[r²SCAN] Zr5Te4 (space group I4/m), -3% biaxial strain in the (001) plane: strain perpendicular to the (001) plane = 2.375 %
[r²SCAN] PdCuAsO (space group P4/nmm, tetragonal), +1.5% (001) biaxial strain: strain perpendicular to the (001) plane = -1.698 %